{"compound": "monoclinic AgZrSi₂O₇", "space_group": "C2", "method": "DFT-r2SCAN", "conventional cell volume (Z = 2) [Å³]": 271.7, "volume per atom [Å³]": 12.35}
{"compound": "B2 CoFe", "space_group": "Pm-3m", "method": "RPBE", "cell volume [Å³]": 23.81, "number of atoms in the cell": 2, "volume per atom [Å³]": 11.91}
{"compound": "orthorhombic intermetallic Sc₂Mg", "space_group": "Cmcm", "method": "DFT-r2SCAN", "volume of the unit cell [Å³]": 287.5, "number of formula units Z": 4, "volume per atom [Å³]": 23.96}
{"compound": "cubic SiC", "space_group": "Pa-3", "method": "r²SCANh", "conventional cell volume (Z = 8) [Å³]": 158.6}
{"compound": "monoclinic calcium yttrium zirconium arsenide (Ca₂YZrAs₄)", "space_group": "P2/m", "method": "DFT-r2SCAN", "cell volume (Z = 1) [Å³]": 195.1, "volume per atom [Å³]": 24.39}
{"compound": "scheelite SrWO4", "space_group": "I41/a", "method": "DFT-r2SCAN", "cell volume V [Å³]": 351.8, "number of formula units Z": 4}
{"compound": "cubic intermetallic TaCo", "space_group": "Pm-3m", "method": "EAM (force field)", "remark": "not the ground state", "unit cell volume (Z = 1) [Å³]": 28.29, "volume per atom [Å³]": 14.14}
{"compound": "WMo2SnSe8", "space_group": "P3m1", "method": "r²SCAN+D3(BJ)", "unit cell volume (Z = 1) [Å³]": 261.0, "volume per atom [Å³]": 21.75}
{"compound": "TbTiFe11", "space_group": "Imm2", "method": "DFT-PBE", "unit-cell volume (26 atoms) [Å³]": 338.3, "volume per atom [Å³]": 13.01}
{"compound": "monoclinic calcium zinc aluminum nitride (Ca₂ZnAl₂N₄)", "space_group": "C2/c", "method": "DFT-r2SCAN", "cell volume [Å³]": 446.8, "number of formula units Z": 4, "volume per atom [Å³]": 12.41}
{"compound": "rhombohedral sodium bismuth hafnium oxide (NaBiHf₂O₆)", "space_group": "R3", "method": "DFT (LDA)", "conventional cell volume (hexagonal axes) [Å³]": 385.0, "number of atoms in the cell": 30, "volume per atom [Å³]": 12.83}
{"compound": "monoclinic potassium lithium hafnium sulfide (K₂Li₂HfS₄)", "space_group": "C2/m", "method": "DFT-HSE06", "unit-cell volume [Å³]": 385.9, "number of formula units Z": 2, "volume per atom [Å³]": 21.44}
{"compound": "Mg2ZnTe3", "space_group": "I-4m2", "method": "PET-OMAD-S (machine-learned potential)", "volume of the unit cell (Z = 2) [Å³]": 377.8}
{"compound": "rhombohedral Cd₂Zn₃S₂Se₃", "space_group": "R3m", "method": "DFT-PBEsol", "unit cell volume (hexagonal axes) [Å³]": 697.1, "number of formula units Z": 3}
{"compound": "PdAg", "space_group": "Fd-3m", "method": "DFT-HSE06", "volume of the unit cell (32 atoms) [Å³]": 516.5, "volume per atom [Å³]": 16.14}
{"compound": "tetragonal rhodium vanadium sulfide (RhVS₄)", "space_group": "P4₁22", "method": "r²SCAN+rVV10", "volume of the unit cell [Å³]": 431.8, "number of atoms in the cell": 24}